Computed values

Task: estimate the BEEF-vdW result for Ga3ZnCa (I-4m2, no. 119).
Answer: unit cell volume 203.4 Å³, number of atoms in the cell 10 and volume per atom 20.34 Å³

Q: What does DFT-HSE06 give for Sc2GeTe4 (C2/m, no. 12)?
A: The unit cell volume is 418.5 Å³, the number of atoms in the cell is 14 and the volume per atom is 29.89 Å³.

Q: What does DFT-r2SCAN give for CoMnCaP2 (I-4m2, no. 119)?
A: The unit cell volume (Z = 2) is 161.4 Å³ and the volume per atom is 16.14 Å³.

Q: What does DFT-PBEsol give for ordered Al0.25In0.75As (P-43m, no. 215)?
A: The unit cell volume is 213.5 Å³, the number of atoms in the cell is 8 and the volume per atom is 26.68 Å³.

Task: estimate the r2SCAN+D4 result for LuOCl (P4/nmm, no. 129).
Answer: unit cell volume 95.58 Å³ and number of atoms in the cell 6

Task: estimate the MACE-MPA-0+D3(BJ) (machine-learned potential) result for Ga5In2Sb7 (R3m, no. 160).
Answer: unit cell volume (hexagonal axes) 1276 Å³, number of formula units Z 3 and volume per atom 30.39 Å³

Task: estimate the DFT-PBEsol result for Ga2Se2S (Cm, no. 8).
Answer: unit cell volume (Z = 4) 511.5 Å³

Task: estimate the DFT-PBEsol result for SnZrSr2O6 (P4/mmm, no. 123).
Answer: unit cell volume (10 atoms) 137.8 Å³

Q: What does PW91 give for L12 Ag3Au?
A: The unit cell volume (4 atoms) is 72.37 Å³.

Q: What does DFT-PBE give for α-quartz GeO2?
A: The unit cell volume is 130.0 Å³ and the number of formula units Z is 3.

Task: estimate the DFT-r2SCAN result for Mg7La4Ge6 (C2/m, no. 12).
Answer: unit cell volume (Z = 2) 810.6 Å³

Task: estimate the DFT-r2SCAN result for Sc4Hf3TaN8 (R-3m).
Answer: unit cell volume (hexagonal axes) 542.4 Å³ and number of atoms in the cell 48

Task: estimate the DFT-r2SCAN result for layered CoLiO2.
Answer: unit cell volume (hexagonal axes) 95.28 Å³, number of formula units Z 3 and volume per atom 7.940 Å³

Task: estimate the vdW-DF-cx result for LaOBr (P4/nmm, no. 129).
Answer: unit cell volume 124.8 Å³, number of atoms in the cell 6 and volume per atom 20.80 Å³

Q: What does HSE12 give for β-ZrBaP2O8?
A: The unit cell volume is 181.2 Å³ and the number of formula units Z is 1.

Task: estimate the SOGGA result for AuAg3Ti4Zr4 (I4mm, no. 107).
Answer: unit cell volume (24 atoms) 439.9 Å³ and volume per atom 18.33 Å³

Task: estimate the MACE-MPA-0 (machine-learned potential) result for GaLuO3 (R3c, no. 161).
Answer: unit cell volume (hexagonal axes, Z = 6) 347.4 Å³

Q: What does DFT-r2SCAN give for La3GaC (C2/m)?
A: The unit cell volume is 544.8 Å³ and the number of atoms in the cell is 20.

Task: estimate the revPBE result for Sn2CuNi (P-3m1, no. 164).
Answer: unit cell volume (4 atoms) 75.59 Å³

Task: estimate the DFT-r2SCAN result for AlMn3O6 (Pna21, no. 33).
Answer: unit cell volume 413.2 Å³, number of atoms in the cell 40 and volume per atom 10.33 Å³

Q: What does DFT-r2SCAN give for TiCo (Pm-3m) (remark: not the ground state)?
A: The unit cell volume (2 atoms) is 26.66 Å³.

Q: What does DFT-PBEsol give for Cd2SeTe (I-42d)?
A: The unit cell volume is 497.6 Å³ and the number of formula units Z is 4.

Q: What does MS0 give for AlLi2F5 (P4/mmm, no. 123)?
A: The unit cell volume is 96.93 Å³, the number of atoms in the cell is 8 and the volume per atom is 12.12 Å³.

Q: What does DFT-r2SCAN give for Sr2P (R-3m)?
A: The unit cell volume (hexagonal axes, 9 atoms) is 386.3 Å³.